First-principles data

formula & space group & method & result \\
\hline
Eu₆NbO₁₂ & R3̄ & r²SCAN & convex hull distance ΔE_hull 0.0 meV atom⁻¹; crystal binding energy relative to isolated atoms 5.92 eV per atom; electronic DOS g(EF) 0.48 per eV per atom; band-structure Sommerfeld coefficient γ_band 21.7 mJ/(mol K²); ρ 7.37 g cm⁻³ \\
LaNi₂GaSi & P4/nmm & r²SCAN & convex hull distance ΔE_hull 13 meV atom⁻¹; crystal binding energy relative to isolated atoms 4.84 eV per atom; electronic DOS g(EF) 0.78 per eV per atom; band-structure Sommerfeld coefficient γ_band 9.20 mJ/(mol K²); ρ 7.06 g cm⁻³ \\
Ca₂MnWO₆ & P2₁/c & r2SCAN+U & Cv(50 K) 29 J/(mol K); Cv(100 K) 85 J/(mol K); Cv(200 K) 160 J/(mol K); Cv(298 K) 197 J/(mol K); Cv(600 K) 233 J/(mol K); Cv(1000 K) 243 J/(mol K) \\
TaNiCuAl & F4̄3m & PBEsol+DMFT & Sommerfeld coefficient γ 4.448 mJ/(mol K²) \\
PuTe₂Se & Cmcm & r2SCAN+rVV10 & convex hull distance ΔE_hull 0.0 meV atom⁻¹; crystal binding energy relative to isolated atoms 4.00 eV per atom; electronic DOS g(EF) 0.28 per eV per atom; band-structure Sommerfeld coefficient γ_band 2.64 mJ/(mol K²); ρ 8.48 g cm⁻³; ΔEf with SOC -1.115 eV per atom \\
double perovskite Sr₂CuOsO₆ & - & r²SCAN & convex hull distance ΔE_hull 14 meV atom⁻¹; crystal binding energy relative to isolated atoms 5.23 eV per atom; electronic DOS g(EF) 0.46 per eV per atom; band-structure Sommerfeld coefficient γ_band 10.9 mJ/(mol K²); ρ 7.11 g cm⁻³; ΔEf with SOC -1.969 eV per atom \\
Ag₂Te₃ & Fdd2 & r2SCAN+rVV10 & convex hull distance ΔE_hull 109 meV atom⁻¹; crystal binding energy relative to isolated atoms 2.71 eV per atom; electronic DOS g(EF) 0.37 per eV per atom; band-structure Sommerfeld coefficient γ_band 4.40 mJ/(mol K²); ρ 7.53 g cm⁻³; ΔEf with SOC 0.063 eV per atom \\
YbMnIrGe₂ & I4̄m2 & r²SCAN & convex hull distance ΔE_hull 0.0 meV atom⁻¹; crystal binding energy relative to isolated atoms 4.71 eV per atom; electronic DOS g(EF) 0.86 per eV per atom; band-structure Sommerfeld coefficient γ_band 10.20 mJ/(mol K²); ρ 10.74 g cm⁻³; ΔEf with SOC -0.687 eV per atom \\